Pm-3m ScPd3(110) on F-43m InSb(110)
functional: r²SCAN+rVV10
shortest distance across the interface: 2.63 Å

LaB6(111) deposited on LaYO3(110)
functional: r²SCAN+rVV10
shortest distance across the interface: 1.52 Å
interface dipole barrier: 2.14 eV

Ca(111) deposited on CaSnF6(01-12)
functional: r²SCAN+rVV10
shortest distance across the interface: 2.20 Å
interface dipole barrier: -0.189 eV

tetragonal MoO2(001) deposited on NaYS2(10-14)
functional: r²SCAN+rVV10
shortest distance across the interface: 2.17 Å
interface dipole barrier: 0.58 eV

Hf2Si(001) deposited on PbBr2(100)
functional: r²SCAN+rVV10
shortest distance across the interface: 2.65 Å
interface dipole barrier: -1.28 eV

ErMg(100) deposited on RbNdO2(10-14)
functional: r²SCAN+rVV10
shortest distance across the interface: 2.16 Å
interface dipole barrier: 2.76 eV

P4/nmm PaAs2(001) on F-43m GaP(100)
functional: r²SCAN+rVV10
shortest distance across the interface: 2.62 Å
interface dipole barrier: -0.178 eV

tetragonal YSi2(103) deposited on LaCuOSe(101), lattice match 2
functional: r²SCAN+rVV10
shortest distance across the interface: 2.26 Å
interface dipole barrier: 0.329 eV

TaSe3(001) deposited on hexagonal MoS2(0001)
functional: r²SCAN+rVV10
shortest distance across the interface: 3.14 Å
interface dipole barrier: 0.182 eV

PdSi(011) deposited on GaP(100)
functional: r²SCAN+rVV10
shortest distance across the interface: 2.30 Å
interface dipole barrier: 0.586 eV

Hf(10-10) deposited on Ga2Te5(100)
functional: r²SCAN+rVV10
shortest distance across the interface: 2.76 Å
interface dipole barrier: -1.14 eV